Computed values

formula  symmetry  system  functional  remark  result
Zr2Pt2GaSb  I-42d  Sb vacancy  HSE06  -  (0/+1) thermodynamic transition level above the valence band edge 0.63 eV; (0/+1) thermodynamic transition level below the conduction band edge 0.77 eV; (-1/0) thermodynamic transition level above the valence band edge 0.84 eV; (-1/0) thermodynamic transition level below the conduction band edge 0.56 eV; (-2/-1) thermodynamic transition level above the valence band edge 0.99 eV; (-2/-1) thermodynamic transition level below the conduction band edge 0.41 eV
TcSi/amorphous Al₂O₃  -  -  r2SCAN with HSE06 band edges  a learned potential made the glass; doubtful  Schottky barrier Φp 4.059 eV
breithauptite (NiSb)  P63/mmc  -  r²SCAN  -  principal component of the electric field gradient at the nickel site -3.02 ×10²¹ V/m²; ηQ(Ni) 0.00; Ni quadrupolar coupling constant CQ (absolute value) 11.8 MHz; highest zero-field quadrupole resonance frequency of the Ni nuclei 5.92 MHz; principal component of the electric field gradient at the antimony site 8.86 ×10²¹ V/m²; ηQ(Sb) 0.00
Zn(0001)/AlGaN₂(110) [wurtzite (10-10)] contact, coincidence cell 3  -  -  r2SCAN+rVV10 with HSE06 band edges  this method failed a lab check: a barrier's change between two metals on one substrate  Schottky barrier Φn 1.94 eV; Schottky barrier Φp 2.45 eV
CaLaCuSeS2  Cmcm  -  HSE06  -  computed band gap 2.17 eV
XA-type Fe₂CoSi  -  +1.5% biaxial (001) strain at constant perpendicular cell length  HISS  doubtful: the run may have ended in a false, metastable or unconverged electronic or spin state  frequency of the lowest Γ-point optical mode (negative values denote imaginary frequencies) -517.4 1/cm
BiTaO₄(010)/YScO₃(110) heterointerface  -  -  r2SCAN+rVV10 with HSE06 band edges  -  valence band discontinuity ΔEv (positive if higher in BiTaO₄) 0.57 eV; conduction band discontinuity ΔEc (positive if higher in BiTaO₄) -1.51 eV
Sc3RhAl3Si2  P-62m  -  r²SCAN  -  abs. cross section per particle volume (small sphere in water, 400–700 nm) 11 μm²/μm³; abs. cross section per particle volume (small sphere in water, 700–1350 nm) 4.0 μm²/μm³
WMoIrPt  Pmmm  -  SevenNet-l3i5 (machine-learned potential)  -  frequency of the lowest Γ-point optical mode (negative values denote imaginary frequencies) 70.31 1/cm
thorium ditelluride  P4/nmm, No. 129  -  r2SCAN+rVV10  -  bulk modulus B0 62 GPa
strontianite (strontium carbonate)  Pnma, No. 62  Li_Sr  DD-RSH-CAM  further charges may be stable  (-1/0) thermodynamic transition level above the valence band edge 2.56 eV; (-1/0) thermodynamic transition level below the conduction band edge 6.86 eV
wurtzite magnesium selenide  -  Liᵢ  HSE06  -  (0/+1) thermodynamic transition level above the valence band edge 3.62 eV; (0/+1) thermodynamic transition level below the conduction band edge 0.07 eV
Bi₂OS₂  P4/nmm, No. 129  -  r2SCAN+rVV10  -  mean linear CTE at 300 K 15.0 10⁻⁶/K; mean CLTE, 300 K to 1000 K 15.6 10⁻⁶/K; direction-averaged linear thermal expansivity at 300 K from a full quasi-harmonic calculation 17.0 10⁻⁶/K; average Gruneisen parameter at 300 K 1.70; thermal pressure coefficient at 300 K 3.0 MPa/K; zero-point volume expansion 0.51 % of volume
orthorhombic perovskite praseodymium gallate  -  (001) facet, terminated by 2 O over O, from the bulk band edges  HSE06  4f levels left out  VBM depth below vacuum 7.40 eV
Ca₂Si₅N₈  P2₁, No. 4  -  r²SCAN  -  bulk modulus divided by modulus of rigidity 1.63; longitudinal elastic wave velocity (vl) 9.23 km/s; sound velocity vT (shear mode) 5.37 km/s; average acoustic velocity 5.95 km/s; Debye temperature TD 780 K; κ_min 2.2 W m-1 K-1
YIrP  I4₁md, No. 109  -  r²SCAN  -  interband imaginary permittivity ε″ at 3 eV 9.5; interband imaginary permittivity ε″ at 5 eV 8.2
Y4SeS2  R-3m  (10-11) surface, 16.6 Å film  r²SCAN  -  mean nearest-neighbour (NN) spacing 2.716 Å; slab thickness between the outermost nuclei 16.22 Å; min. internuclear distance 2.613 Å
Ba2InO3F  P4/nmm  O vacancy, site 4f at 0.75 0.25 0.26  r2SCAN with HSE06 band edges  further charges may be stable  zero-phonon line for hole capture in charge state +1 1.85 eV; E_rel (h⁺ capture at q = +1) 1.04 eV; ⟨ħω⟩ (h⁺ capture, initial q = +1) 42 meV; S (Huang–Rhys, lower bound) for h⁺ capture at q = +1 24.5; classical barrier for nonradiative hole capture in charge state +1 0.16 eV; emission peak energy for radiative hole capture in charge state +1 0.81 eV
SrZnCl₄  I4₁/a, No. 88  -  GW (G₀W₀@r2SCAN)  -  computed direct band gap 7.55 eV; quasi-particle pole strength at the valence band top 0.80; quasiparticle weight at the conduction band minimum 0.85; computed Eg (with SOC) 7.52 eV; computed direct band gap with SOC 7.52 eV
NbVMnNi₉  R3m, No. 160  -  r²SCAN  -  magnetic moment at the V site 0.17 μ_B; magnetic moment at the Mn site 3.78 μ_B
ilmenite-type CuVO₃  R3̄, No. 148  F_O, at the defect's most favorable μ limit  r2SCAN with HSE06 band edges  further charges may be stable  formation energy at the VBM for charge state +1 -0.38 eV
molybdenum disulfide  P6₃/mmc, No. 194  tantalum diffusing interstitially, bulk 2H, charge state 0, unpaired electrons: 5  r²SCAN  In r2SCAN a form with the displaced host atom further from the guest, or the host further rearranged, lies up to 0.6 eV below the lowest compact form; If the spin changes on the way, to 1 unpaired electrons, the barrier in r2SCAN could be as low as 1.76 eV; If the spin changes on the way, to 3 unpaired electrons, the barrier in r2SCAN could be as low as 1.78 eV  migration barrier in the (0 0 1) plane 2.37 eV; upper bound on the 3D migration barrier 3.39 eV
Ba2PtH6  Cmce  electrons  HSE06 with spin–orbit coupling  -  Seebeck coefficient S at T = 900 K and doping concentration 1e+18 cm⁻³ -699 μV K⁻¹; Seebeck coefficient S at T = 900 K and doping concentration 1e+19 cm⁻³ -501 μV K⁻¹; Seebeck coefficient S at T = 900 K and doping concentration 1e+20 cm⁻³ -307 μV K⁻¹; Seebeck coefficient S at T = 900 K and doping concentration 1e+21 cm⁻³ -136 μV K⁻¹
Y₄Ni₂Zn₅  P2/m, No. 10  -  r²SCAN  -  average partial charge on yttrium by Bader partitioning 1.54 e; average partial charge on nickel by Bader partitioning -1.23 e; average partial charge on zinc by Bader partitioning -0.74 e